Calculated properties

rVV10 run on trigonal TaMoSSe3 (space group P3m1) finished: wavenumber of the lowest-lying optical phonon at the Brillouin zone centre (negative if imaginary) = 20.59 cm⁻¹
HISS run on Ti2ZnGa3 (space group Cmmm) finished: wavenumber of the lowest-lying optical phonon at the Brillouin zone centre (negative if imaginary) = 134.8 cm⁻¹
PET-OMAD-S (machine-learned potential) run on hexagonal W2N (space group P63/mmc), +0.8% biaxial strain in the (0001) plane finished: wavenumber of the lowest-lying optical phonon at the Brillouin zone centre (negative if imaginary) = 91.66 cm⁻¹
rVV10 run on Ti3S4Te2 (space group P-3m1) finished: wavenumber of the lowest-lying optical phonon at the Brillouin zone centre (negative if imaginary) = 21.58 cm⁻¹
DFT-PBEsol run on rhombohedral SrAg2Al (space group R3m) finished: wavenumber of the lowest-lying optical phonon at the Brillouin zone centre (negative if imaginary) = 64.74 cm⁻¹, phonon-induced electrical resistivity parallel to the basal plane at 300 K = 12.22 uOhm cm, c-axis electron-phonon resistivity at 300 K = 90.55 uOhm cm, total EPC strength λ = 0.522, electron mean free path at 300 K = 7.291 nm
r2SCAN+rVV10 run on trigonal Sn3S3Se2Te (space group P3m1), on the lattice of Zr3S3Se2Te finished: wavenumber of the lowest-lying optical phonon at the Brillouin zone centre (negative if imaginary) = 18.76 cm⁻¹
DFT-PBEsol run on trigonal TlGeSbI6 (space group P312) finished: wavenumber of the lowest-lying optical phonon at the Brillouin zone centre (negative if imaginary) = 13.95 cm⁻¹, mean electronic dielectric constant ε∞ = 7.135, zero-frequency electronic refractive index (directional average) = 2.671
optPBE-vdW run on monoclinic K2SnBr4 (space group C2/m) (remark: doubtful: it relaxed to a cell whose proportions differ from the given one's by over 8%) finished: wavenumber of the lowest-lying optical phonon at the Brillouin zone centre (negative if imaginary) = 37.92 cm⁻¹
rVV10 run on triclinic TaN2F4 (space group P-1), +3% uniaxial strain along [001] finished: wavenumber of the lowest-lying optical phonon at the Brillouin zone centre (negative if imaginary) = 23.55 cm⁻¹
DFT-PBEsol run on tetragonal AgCuSn4 (space group P4/mmm) finished: wavenumber of the lowest-lying optical phonon at the Brillouin zone centre (negative if imaginary) = 53.74 cm⁻¹
optB88-vdW run on rock-salt HfN (space group Fm-3m), +1.8% shear strain between [110] and [001] finished: wavenumber of the lowest-lying optical phonon at the Brillouin zone centre (negative if imaginary) = 483.7 cm⁻¹
SevenNet-l3i5 (machine-learned potential) run on tetragonal Ta4NiCo (space group I422), +1.5% uniaxial strain along [001], other dimensions held finished: wavenumber of the lowest-lying optical phonon at the Brillouin zone centre (negative if imaginary) = 71.04 cm⁻¹
PET-OMAD-S (machine-learned potential) run on orthorhombic ordered Sn0.25Ge0.125Si0.625 (space group Cmm2) finished: wavenumber of the lowest-lying optical phonon at the Brillouin zone centre (negative if imaginary) = 54.40 cm⁻¹
GFN1-xTB (tight binding) run on monoclinic WMo2S2Se4 (space group Cm), +2.4% uniaxial strain along [010] finished: wavenumber of the lowest-lying optical phonon at the Brillouin zone centre (negative if imaginary) = 78.51 cm⁻¹
hybrid DFT (HSE06) run on tetragonal FeCo2NiN (space group P4/mmm), on the lattice of FeCo2PdN finished: wavenumber of the lowest-lying optical phonon at the Brillouin zone centre (negative if imaginary) = 107.3 cm⁻¹
DFT-PBEsol run on orthorhombic Ti2VAu (space group Ama2) finished: wavenumber of the lowest-lying optical phonon at the Brillouin zone centre (negative if imaginary) = 101.0 cm⁻¹, total EPC strength λ = 0.369, electron mean free path at 300 K = 3.922 nm